First-principles data

DFT-PBEsol run on Zn2SnGeAs4 (I-4) finished: volume of the conventional unit cell (16 atoms) = 378.8 Å³
r2SCAN+rVV10 run on Hg4MgTe5 (No. 119) finished: volume of the conventional unit cell (20 atoms) = 689.0 Å³
PET-MAD-S 1.6 (machine-learned potential) run on Mg2SnZn2Te5 (I-4m2) finished: volume of the conventional unit cell = 673.3 Å³, number of atoms in the cell = 20
DFT-r2SCAN run on NaLiMgSi (F-43m) finished: volume of the conventional unit cell = 288.6 Å³, number of atoms in the cell = 16
DFT-r2SCAN run on Y3Sc5O4 (C2) finished: volume of the conventional unit cell (Z = 2) = 416.2 Å³
DFT-HSE06 run on BBa2Be2C6KO18 (No. 5) finished: volume of the conventional unit cell = 763.8 Å³, number of formula units Z = 2, volume per atom = 12.73 Å³
DFT-r2SCAN run on pyrite platinum pernitride finished: volume of the conventional unit cell (12 atoms) = 112.0 Å³
PBEsol, at 300 K with vibrations, on the crystal relaxed again in that run on orthorhombic gadolinium aluminate finished: volume of the conventional unit cell = 208.6 Å³, number of atoms in the cell = 20
r2SCAN+rVV10 run on In15P16V (No. 217) finished: volume of the conventional unit cell (Z = 2) = 1610 Å³
DFT-r2SCAN run on LaNa3O3 (No. 221) finished: volume of the conventional unit cell = 114.6 Å³, number of atoms in the cell = 7
SevenNet-0 (machine-learned potential) run on CaO11Sb2Ta2 (No. 8) finished: volume of the conventional unit cell (Z = 2) = 494.9 Å³
r2SCAN+D4 run on Pt2Te (No. 63) finished: volume of the conventional unit cell (Z = 4) = 250.4 Å³
r2SCANh run on Mg16Ti7GeO32 (C2) finished: volume of the conventional unit cell = 1185 Å³, number of formula units Z = 2
DFT-r2SCAN run on Ag2Cu3 (No. 12) finished: volume of the conventional unit cell (10 atoms) = 138.5 Å³
MS2 run on C2GeTi3 (No. 194) finished: volume of the conventional unit cell (12 atoms) = 145.8 Å³
DFT (LDA) run on TiTaAl6 (P4/mmm) finished: volume of the conventional unit cell (8 atoms) = 122.1 Å³
DFT-PBEsol run on In2N2NbTi3 (No. 156) finished: volume of the conventional unit cell = 114.5 Å³, number of formula units Z = 1, volume per atom = 14.31 Å³
PET-OMAD-S (machine-learned potential) run on N2NbTa (No. 8) finished: volume of the conventional unit cell (16 atoms) = 205.2 Å³, volume per atom = 12.82 Å³
PET-MAD-S 1.6 (machine-learned potential) run on PbSe3Sn2 (No. 164) finished: volume of the conventional unit cell = 169.2 Å³, number of atoms in the cell = 6
optPBE-vdW run on AsGa3PSb (No. 8) finished: volume of the conventional unit cell (12 atoms) = 299.5 Å³, volume per atom = 24.96 Å³
DFT-PBEsol run on In6PSb5 (C222) finished: volume of the conventional unit cell = 789.8 Å³, number of formula units Z = 2
r2SCAN+rVV10 run on Ga3InO6 (No. 8) finished: volume of the conventional unit cell = 225.8 Å³, number of formula units Z = 2
r2SCANh run on Hf2O6Ti (No. 136) finished: volume of the conventional unit cell (18 atoms) = 211.3 Å³, volume per atom = 11.74 Å³
DFT-r2SCAN run on BaO21V8 (No. 2) finished: volume of the conventional unit cell = 796.8 Å³, number of formula units Z = 2